DFT results

Formula & Case & Functional & Remark & Result \\
\hline
glassy O-Hf-Si (16.7 at.% Hf and 16.7 at.% Si, balance O) & S at the O position (S$_{O}$) & HSE & this method missed its lab check; a learned potential made the glass; only 2 of 6 sites gave a value & σ[ε$_{vert}$(+1→+2) − E$_{VBM}$] over sites 0.09 eV \\
glassy O-Hf-Si-N (18.2 at.% Hf, 18.2 at.% Si and 18.2 at.% N, balance O) & Sn at the Si position (Sn$_{Si}$) & HSE & this method missed its lab check in oxides; a learned potential made the glass & σ[ε$_{vert}$(-1→0) − E$_{VBM}$] over sites 0.91 eV; σ[ε$_{vert}$(-2→-1) − E$_{VBM}$] over sites 0.73 eV \\
glassy O-Hf (33.3 at.% Hf, balance O) & Re at the Hf position (Re$_{Hf}$) & HSE & this method missed its lab check; a learned potential made the glass & σ[ε$_{vert}$(+3→+2) − E$_{VBM}$] over sites 0.18 eV; σ[ε$_{vert}$(+2→+3) − E$_{VBM}$] over sites 0.04 eV; σ[ε$_{vert}$(+2→+1) − E$_{VBM}$] over sites 0.31 eV; σ[ε$_{vert}$(+1→+2) − E$_{VBM}$] over sites 0.17 eV; σ[ε$_{vert}$(+1→0) − E$_{VBM}$] over sites 0.13 eV; σ[ε$_{vert}$(0→+1) − E$_{VBM}$] over sites 0.38 eV \\
glassy O-Nb (28.6 at.% Nb, balance O) & N at the O position (N$_{O}$) & HSE & this method missed its lab check; a learned potential made the glass & σ[ε$_{vert}$(0→+1) − E$_{VBM}$] over sites 0.26 eV; σ[ε$_{vert}$(0→-1) − E$_{VBM}$] over sites 0.22 eV; σ[ε$_{vert}$(-1→0) − E$_{VBM}$] over sites 0.09 eV \\
glassy O-Al-Hf (25 at.% Al and 12.5 at.% Hf, balance O) & Ga at the Al position (Ga$_{Al}$) & HSE & this method missed its lab check; a learned potential made the glass; only 2 of 6 sites gave a value & σ[ε$_{vert}$(+1→0) − E$_{VBM}$] over sites 0.07 eV \\
glassy Al-O-N (42.9 at.% O and 14.3 at.% N, balance Al) & H interstitial defect (H$_{i}$) & HSE & this method missed its lab check in oxides; a learned potential made the glass; only 2 of 6 sites gave a value & σ[ε$_{vert}$(0→+1) − E$_{VBM}$] over sites 1.30 eV \\
glassy O-Al (40 at.% Al, balance O) & Au at the Al position (Au$_{Al}$) & HSE & this method missed its lab check; a learned potential made the glass; only 3 of 6 sites gave a value & σ[ε$_{vert}$(+1→0) − E$_{VBM}$] over sites 0.31 eV \\
amorphous Si2N2O & Zr on Si's site & HSE & this method missed its lab check in oxides; a learned potential made the glass & σ[ε$_{vert}$(-1→0) − E$_{VBM}$] over sites 0.65 eV \\
glassy O-La-Al (20 at.% La and 20 at.% Al, balance O) & Ag interstitial defect (Ag$_{i}$) & HSE & this method missed its lab check; a learned potential made the glass; only 3 of 6 sites gave a value & σ[ε$_{vert}$(+1→+2) − E$_{VBM}$] over sites 0.20 eV; σ[ε$_{vert}$(+1→0) − E$_{VBM}$] over sites 0.09 eV \\